At the DFT (r2SCAN) level, Au1 Sn1 V2 (space group I4/mmm, #139) shows a real part of the relative permittivity at 633 nm of 12 and an absorptive part ε2 of the complex permittivity for 633 nm light of 23.

At the r2SCAN+rVV10 level, Ca2 Sn1 Te4 (space group Pnma, #62) shows an occupied Te 5p band center relative to the valence band maximum of -1.55 eV.

According to r2SCAN+rVV10 with HSE06 band edges, O on the Cl site in SiS2-type beryllium chloride (at the chemical potential limit most favorable to the defect) has a formation energy with the Fermi level at midgap of 1.89 eV.

According to DFT (PBEsol), Pt2PdAl (space group Fmmm) has a K0 of 227 GPa.

At the r2SCAN+U level, Ge1 Mn1 O6 Ti2 (space group R3, #146) shows a formation energy of -2.6 eV per atom.

At the r2SCAN with HSE06 band edges level, C on the N site in barium azide (Ba(N3)2) (space group P2_1/m, #11) (Wyckoff 2e, x = 0.35, y = 0.25, z = 0.89, equilibrated with the competing phases the compound would decompose into) shows a formation energy with the Fermi level at midgap of 1.38 eV.

At the hybrid DFT (HSE06) level, half-Heusler TiPtGe ((110) in-plane biaxial strain of -1.2%) shows a volume per atom of 17 Å3/atom.

According to r2SCAN with HSE06 band edges, an O interstitial in brownmillerite dicalcium aluminate (remark: further charges may be stable) has an unpaired-spin count for q = 0 of 0.00, an unpaired-spin count for q = -1 of 1 and an unpaired-spin count for q = -2 of 0.00.

According to DFT (r2SCAN), Au2 Sc3 (space group P4/mbm, #127) (remark: metallic, and in good metals electrons carry most of the heat) has a Pugh's ratio B/G of 3.63, a longitudinal speed of sound of 4.01 km s⁻¹, a transverse speed of sound of 1.80 km s⁻¹, an average sound velocity of 2.03 km s⁻¹, a TD of 220 K and a lower limit of lattice thermal conductivity of 0.56 W/mK.

At the DFT (r2SCAN) level, Al1 Hf1 Rh2 (space group I4/mmm, #139) shows a minimum Rh–Al interatomic distance of 2.72 angstrom and a minimum Rh–Hf interatomic distance of 2.72 angstrom.

At the hybrid DFT (HSE06) level, Pt2Pd3 (space group I4/mmm) (+1.5% biaxial strain in the (110) plane) (remark: without LO-TO splitting) shows a highest-frequency Γ mode without LO–TO splitting of 199 cm-1.

At the r2SCAN with spin–orbit coupling level, Al1 Mn3 Y2 (space group R-3m, #166) shows a magnetocrystalline anisotropy constant of 0.43 MJ/m³ and a magnetic anisotropy ΔE of 0.11 meV per magnetic atom.